Compound & Symmetry & Method & Isochoric specific heat at 298 K [J/(g K)] \\
\hline
tetragonal Zn2SiO4 & I-42m & DFT-r2SCAN & 0.549 \\
Y2Ti4O11 & C2/c & DFT-r2SCAN & 0.579 \\
KLiMnO2 & C2/m & r2SCAN+U & 0.769 \\
olivine LiFeAsO4 & - & r2SCAN+U & 0.648 \\
triclinic RbZn2(HPO4)(PO4) & P-1 & DFT-r2SCAN & 0.561 \\
orthorhombic MnAl2O4 & Imma & r2SCAN+U & 0.710 \\
rhombohedral ScAl2CON & R-3m & DFT-r2SCAN & 0.715 \\
wollastonite-2M (CaSiO3) & - & DFT-r2SCAN & 0.730 \\